When Ga₂BaTeO₆ (C2/c) is calculated with r²SCAN shifted to the HSE06 gap, the direct absorption edge (α = 1 μm⁻¹) is 4.47 eV, the calculated absorption onset relative to the band gap is 0.03 eV, the direct absorption edge (α = 10 μm⁻¹) is 4.78 eV, the 589 nm absorption coefficient due to k-conserving transitions is 0.00 per μm and the η_max of an ideal 0.5 μm thick solar cell (direct transitions only) is 0.0 %.
We ran r²SCAN+U shifted to the HSE06 gap on ZnMnSe₂O₈ (I4̄m2) and found that its direct absorption edge (α = 1 μm⁻¹) is 4.55 eV, its calculated absorption onset relative to the band gap is 1.04 eV, its direct absorption edge (α = 10 μm⁻¹) is 5.30 eV, its 589 nm absorption coefficient due to k-conserving transitions is 0.00 per μm and its η_max of an ideal 0.5 μm thick solar cell (direct transitions only) is 0.1 %.
When NpF₅ (C2/c) is calculated with r²SCAN+rVV10 shifted to the HSE06 gap, the direct absorption edge (α = 1 μm⁻¹) is 3.81 eV, the calculated absorption onset relative to the band gap is 0.18 eV, the direct absorption edge (α = 10 μm⁻¹) is 6.77 eV, the 589 nm absorption coefficient due to k-conserving transitions is 0.00 per μm and the η_max of an ideal 0.5 μm thick solar cell (direct transitions only) is 0.3 %.
When C₁₃H₁₅F₅OZn (P1̄) is calculated with r²SCAN+rVV10 shifted to the HSE06 gap, the direct absorption edge (α = 1 μm⁻¹) is 5.50 eV, the calculated absorption onset relative to the band gap is 0.05 eV, the direct absorption edge (α = 10 μm⁻¹) is 5.52 eV, the 589 nm absorption coefficient due to k-conserving transitions is 0.00 per μm and the η_max of an ideal 0.5 μm thick solar cell (direct transitions only) is 0.0 %.
We ran r²SCAN+rVV10 shifted to the HSE06 gap on C₈H₁₈N₁₂ (P1̄) and found that its direct absorption edge (α = 1 μm⁻¹) is 4.99 eV, its calculated absorption onset relative to the band gap is 0.01 eV, its direct absorption edge (α = 10 μm⁻¹) is 5.53 eV, its 589 nm absorption coefficient due to k-conserving transitions is 0.00 per μm and its η_max of an ideal 0.5 μm thick solar cell (direct transitions only) is 0.0 %.
We ran r²SCAN+rVV10 shifted to the HSE06 gap on NaSH·H₂O (C2/m) and found that its direct absorption edge (α = 1 μm⁻¹) is 4.86 eV, its calculated absorption onset relative to the band gap is 0.08 eV, its direct absorption edge (α = 10 μm⁻¹) is 5.79 eV, its 589 nm absorption coefficient due to k-conserving transitions is 0.00 per μm and its η_max of an ideal 0.5 μm thick solar cell (direct transitions only) is 0.0 %.
When orthorhombic MoF₆ is calculated with r²SCAN+rVV10 shifted to the HSE06 gap, the direct absorption edge (α = 1 μm⁻¹) is 5.97 eV, the calculated absorption onset relative to the band gap is 0.12 eV, the direct absorption edge (α = 10 μm⁻¹) is 6.07 eV, the 589 nm absorption coefficient due to k-conserving transitions is 0.00 per μm and the η_max of an ideal 0.5 μm thick solar cell (direct transitions only) is 0.0 %.
We ran r²SCAN+rVV10 shifted to the HSE06 gap on HgCsIBr₂ (P2₁/m) and found that its direct absorption edge (α = 1 μm⁻¹) is 3.21 eV, its calculated absorption onset relative to the band gap is 0.03 eV, its direct absorption edge (α = 10 μm⁻¹) is 3.64 eV, its 589 nm absorption coefficient due to k-conserving transitions is 0.00 per μm and its η_max of an ideal 0.5 μm thick solar cell (direct transitions only) is 2.7 %.